DFT results

Crystal	Symmetry	Functional	Remark	E_f [eV atom⁻¹]	experiment
ZnAlPS	R3m	LAK	doubtful: it includes the strain energy of another functional's geometry	-0.94	-
FeCo₂Ge₂	Pmma	DFT (PBEsol)	-	-0.22	-
inverse perovskite Sr₃GeO	Pnma	DFT (r2SCAN)	-	-1.60	-
chalcocyanite (CuSO₄)	-	HSEsol	-	-1.29	formation enthalpy -184.36 kcal/mol (chalcocyanite)
HfVO4	Pca21	r²SCAN+U	-	-3.16	-
Hf2Ta4C3As3	C2/c	DFT (r2SCAN)	-	-0.85	-
YbGa₂H₂	P3̄m1	DFT (r2SCAN)	-	-0.45	-
Y4HfGe3O14	R-3m	DFT (PBEsol)	-	-2.95	-
CeRhSi₂	Cmcm	DFT (r2SCAN)	-	-0.97	-
Sn5STe4	C2/m	optB86b-vdW	doubtful: it includes the strain energy of another functional's geometry	-0.36	-
Ti₂SnO₆	P3̄1m	hybrid DFT (HSE06)	-	-2.64	-
Cs₂PO₄	P2₁/m	r²SCAN+rVV10	-	-2.17	-
TaNb₂In	P4/mmm	DFT (r2SCAN)	-	-0.04	-
Rh₄CoNiZn₆	I4/mmm	MACE-MPA-0 (machine-learned potential)	-	-0.30	-
MgGeBi2	I-42d	PET-OMAD-S (machine-learned potential)	-	0.11	-
Tl₂Zn₃F₈	C2/m	r²SCAN+rVV10	-	-2.38	-
La₃IrAu₂	C2/m	DFT (r2SCAN)	-	-0.86	-
SrMg₂Ta₂O₈	R3m	r²SCAN-L	-	-2.77	-
CrFeZn₂	P4mm	DFT (r2SCAN)	-	0.07	-
CsBa₂SnS₄Cl	P2₁/c	revPBE+D3	-	-1.67	-
K2SrGeCl6	R3	r²SCAN+rVV10	-	-2.04	-
CsAg₂MnBr₈	P1̄	r²SCAN+U+rVV10	-	-0.76	-
CaCoTeO₅	C2/c	r²SCAN+U	-	-1.87	-
CaPdAg3	P21/m	DFT (r2SCAN)	-	-0.25	-